r2SCAN with HSE06 band edges gives a Gd_Cd center in CdGeAsP (I2₁2₁2₁) (remark: 4f levels left out) a transition level below conduction band (+1/0) of 0.00 eV.
r2SCAN with HSE06 band edges predicts that a Cuᵢ center in fluorite CaF₂ has a transition level below conduction band (+3/+2) of 9.24 eV, a transition level above valence band (+2/+1) of 3.00 eV, a transition level below conduction band (+2/+1) of 6.45 eV, a transition level above valence band (+1/0) of 7.36 eV and a transition level below conduction band (+1/0) of 2.09 eV.
r2SCAN with HSE06 band edges predicts that a Naᵢ center in WO₃ (P2₁/c) has a transition level below conduction band (+1/0) of 0.02 eV.
HSE06 gives a Vac_Pb center in NaPbB₅O₉ (P2₁/c) a transition level below conduction band (-1/-2) of 4.31 eV.
r2SCAN with HSE06 band edges gives a Nᵢ center in L-Mg₂NF a transition level below conduction band (+2/+1) of 3.24 eV, a transition level above valence band (+1/0) of 1.98 eV, a transition level below conduction band (+1/0) of 1.62 eV, a transition level above valence band (0/-1) of 2.62 eV and a transition level below conduction band (0/-1) of 0.98 eV.
HSE06 gives a Hᵢ center in Ag₂GaBO₄ (I4̄) a transition level below conduction band (+1/0) of 0.04 eV.
r2SCAN with HSE06 band edges predicts that Fe on Ca's site in SrCa5O6 (C2/m) (site 4h at 0 0.17 0.5) has a transition level below conduction band (+3/+2) of 5.04 eV, a transition level above valence band (+2/+1) of 0.94 eV, a transition level below conduction band (+2/+1) of 4.26 eV, a transition level above valence band (+1/0) of 2.67 eV and a transition level below conduction band (+1/0) of 2.52 eV.
r2SCAN with HSE06 band edges gives a Co_Zr center in ZrSi₂O₆ (C2/c) (remark: further charges may be stable) a transition level below conduction band (+1/0) of 6.27 eV, a transition level above valence band (0/-1) of 2.12 eV, a transition level below conduction band (0/-1) of 4.67 eV, a transition level above valence band (-1/-2) of 3.93 eV and a transition level below conduction band (-1/-2) of 2.86 eV.